Simulation summary

N-phase NaNbO3 by PET-OMat-S (machine-learned potential) => unit cell volume (hexagonal axes, 30 atoms) 377.7 Å³
Cu2In2SSe3 (C2) by DFT (LDA) => unit cell volume 361.2 Å³, number of atoms in the cell 16
MgCd2Pd3Zn2 (Immm) by DFT (PBEsol) => unit cell volume 250.4 Å³, number of atoms in the cell 16
Ca2CdZnO4 (Pmm2) by MACE-MPA-0 (machine-learned potential) => unit cell volume (8 atoms) 103.8 Å³